Formula & Theory & Unit-cell volume (88 atoms) [Å³] \\
\hline
cubic pyrochlore calcium pyrotantalate & MS1 & 1151 \\